Computed values

According to PBEsol+DMFT, the (11-20) MgNi4P2 surface (R-3m) (film thickness 3.8 Å) has an electronic heat capacity coefficient of 15.876 mJ/(mol K²).
At the r2SCAN level, Ba3Sr7In4 (C2/m) shows a ΔE_hull of 56 meV atom⁻¹, a crystal binding energy relative to isolated atoms of 2.36 eV atom⁻¹, a total density of states (TDOS) at EF of 0.67 per eV per atom, a bare electronic specific heat coefficient γ of 22.0 mJ/(mol K²) and a density of 3.98 g/cc.
At the r2SCAN level, Zr3ON (R-3) shows a ΔE_hull of 38 meV atom⁻¹, a crystal binding energy relative to isolated atoms of 6.89 eV atom⁻¹, a total density of states (TDOS) at EF of 0.50 per eV per atom, a bare electronic specific heat coefficient γ of 5.85 mJ/(mol K²) and a density of 6.99 g/cc.
According to r2SCAN+rVV10, amorphous Zr58La30Si12 oxide (remark: a learned potential made the glass) has a phonon contribution to the entropy at room temperature of 2.44 k_B per atom and a zero-point energy of 67.4 meV atom⁻¹.